compound & space group & system & method & remark & result & measured \\
\hline
AsO$_6$PtTl & P312, no. 149 & - & DFT (PBEsol) & - & mean atomic volume 11.8 Å3/atom & - \\
Fe$_2$LaO$_6$Zn & Pm, no. 6 & - & r2SCAN+U shifted to the HSE06 gap & - & refractive index (589 nm, 45° from c) 1.63; refractive index for 589 nm light polarised at an angle of 42° to the a-axis 2.51; n$_b$(589 nm) 2.54 & - \\
Ca2AgSb2 & C2/m & - & r2SCAN+rVV10 & - & formation energy -0.82 eV per atom & - \\
CsBaPaS4 & I4mm & - & r2SCAN+rVV10 & - & closest Pa–S contact distance 2.56 Å; closest Ba–S contact distance 3.21 Å; closest Cs–S contact distance 3.26 Å & - \\
BGaLaRh$_3$ & Cmcm, no. 63 & - & r2SCAN meta-GGA & - & interband ε$_2$ at 0.5 eV 68; interband ε$_2$ at 0.75 eV 50; interband ε$_2$ at 1 eV 29; interband ε$_2$ at 1.25 eV 25; interband ε$_2$ at 1.5 eV 26; interband ε$_2$ at 2 eV 19 & - \\
InNiTe$_4$ & P2/m, no. 10 & - & r2SCAN+rVV10 & - & area-normalized exfoliation energy 33.8 meV/Å²; exfoliation energy excluding the vdW contribution 16.8 meV/Å² & - \\
Y2ScGa2 & P4/mbm & - & r2SCAN meta-GGA & - & nearest-neighbour Ga–Ga distance 2.59 Å; closest Sc–Ga contact distance 2.98 Å; closest Y–Ga contact distance 3.01 Å & - \\
MgN$_4$ReSr$_2$ & P2$_1$/m, no. 11 & - & r2SCAN meta-GGA & - & magnetic moment per atom 0.00 μB per atom & - \\
HgO$_6$TeZr & P$\bar{3}$1c, no. 163 & - & r2SCAN meta-GGA & - & main component V$_{zz}$ of the EFG tensor at Zr 10.2 ×10²¹ V/m²; η of the EFG at Zr 0.00; Zr NQCC (absolute value) 43.3 MHz; highest Zr NQR frequency 13.0 MHz; main component V$_{zz}$ of the EFG tensor at Te 2.37 ×10²¹ V/m²; η of the EFG at Te 0.00 & - \\
MgSnY & P$\bar{6}$2m, no. 189 & - & r2SCAN meta-GGA & - & average energy of a set of vacancies 0.92 eV & - \\
Bi$_2$CoLa$_5$ & Pbam, no. 55 & - & r2SCAN+rVV10 & - & elastic stiffness constant C$_{11}$ 56.1 GPa; elastic stiffness constant C$_{12}$ 34.9 GPa; elastic stiffness constant C$_{13}$ 29.5 GPa; elastic stiffness constant C$_{22}$ 97.0 GPa; elastic stiffness constant C$_{23}$ 40.8 GPa; elastic stiffness constant C$_{33}$ 80.7 GPa & - \\
Na$_2$O$_8$Ti$_3$Zn & R3m, no. 160 & - & r2SCAN meta-GGA & - & main component V$_{zz}$ of the EFG tensor at Zn 18.0 ×10²¹ V/m²; η of the EFG at Zn 0.00; Zn NQCC (absolute value) 53.2 MHz; highest Zn NQR frequency 15.9 MHz; main component V$_{zz}$ of the EFG tensor at Ti 4.69 ×10²¹ V/m²; η of the EFG at Ti 0.27 & - \\
HfNi2Pd & P4/mmm & - & r2SCAN meta-GGA & - & mean Bader charge on hafnium atoms 1.70 e; mean Bader charge on nickel atoms -0.43 e; mean Bader charge on palladium atoms -0.83 e & - \\
V2Ni8Pt & C2/m & - & r2SCAN meta-GGA & - & orbital-resolved DOS at E$_F$ for V 3d (eV⁻¹ per V atom) 1.02; orbital-resolved DOS at E$_F$ for Ni 3d (eV⁻¹ per Ni atom) 0.88; orbital-resolved DOS at E$_F$ for Pt 5d (eV⁻¹ per Pt atom) 0.43 & - \\
BiRh$_4$Sc$_3$ & R$\bar{3}$m, no. 166 & - & r2SCAN meta-GGA & - & (ρλ)_max (worst transport axis) 25.8 ×10⁻¹⁶ Ω m² & - \\
cubic germanium(111)/cubic silicon(111) & - & - & r2SCAN+rVV10 with dielectric-dependent hybrid r2SCAN band edges & not checked against measurements & hole barrier from the film into the substrate 0.78 eV; electron barrier from the substrate into the film 0.28 eV & the interface of Si with Ge: valence band offset 0.2 eV (Ge's edge is the higher, (111) face, thin Ge overlayer on (111) Si, varies with sample preparation, probably not pseudomorphic, photoemission spectroscopy), conduction band offset 0.05 eV (in size, (001) face, Ge deposited by CVD on (001) Si, probably not pseudomorphic, reverse-bias capacitance) \\
Li$_2$MgSi & P$\bar{4}$3m, no. 215 & Zn substitutional on Li (Zn$_{\mathrm{Li}}$), Wyckoff position 1a at (0, 0, 0), chemical potentials most favourable to the defect & r2SCAN with HSE06 band edges & - & defect formation energy with E$_F$ halfway between the VBM and CBM 0.63 eV & - \\
ordered BeSe$_{0.5}$Te$_{0.5}$ & I$\bar{4}$2d, no. 122 & - & HSE06 hybrid DFT & - & calculated band-gap energy 2.97 eV & - \\
H$_4$Li$_4$O$_3$S & Pm, no. 6 & - & PBEsol+D3(BJ) & - & mean atomic volume 9.0 Å3/atom & - \\
La2RhIr4Ge3 & P-4m2 & - & r2SCAN meta-GGA & - & real relative permittivity (n² − k²) at 633 nm 0.31; imaginary dielectric function ε$_2$(633 nm) 17 & - \\
B$_6$Ba$_4$Be$_2$Cl$_2$INaO$_{18}$Zr$_2$ & P4$_2$nm, no. 102 & - & r2SCAN meta-GGA & - & clamped-ion dielectric permittivity ε(∞) 3.11; lowest optical phonon frequency at Γ 24 cm-1; maximum zone-center phonon frequency with LO-TO splitting 1426 cm-1; mean infrared-active phonon frequency 115 cm-1 & - \\
YOCl & R-3m & at 600 K & r2SCAN+rVV10 & - & κ$_L$ along a 9.0 W/mK; lattice thermal conductivity along [010] 9.0 W/mK; κ$_{ph}$ ∥ c 0.86 W/mK & - \\
paramontroseite O$_2$V & - & - & r2SCAN+U & - & r.m.s. amplitude of vibration of vanadium parallel to the a axis at 298 K 0.064 Å; rms displacement u$_{rms}$ of V along [010] at T = 298 K 0.063 Å; square root of the c-axis mean-square displacement (MSD) of V at 298 K 0.072 Å; r.m.s. amplitude of vibration of oxygen parallel to the a axis at 298 K 0.072 Å; rms displacement u$_{rms}$ of O along [010] at T = 298 K 0.070 Å; square root of the c-axis mean-square displacement (MSD) of O at 298 K 0.079 Å & - \\
InMgMnO$_4$ & P4$_1$22, no. 91 & calculated at 300 K & r2SCAN+U & - & κ$_{lat}$ 14 W/mK; κ$_L$ (isotopically pure) 14 W/mK; lattice thermal conductivity at a crystallite size of 100 nm 7.5 W/mK; phonon thermal diffusivity 5.3 mm²/s; constant-volume volumetric heat capacity ρc_v 2.74 MJ/(m³ K); heat-capacity-weighted anharmonic linewidth-to-frequency ratio in percent 1.5 & - \\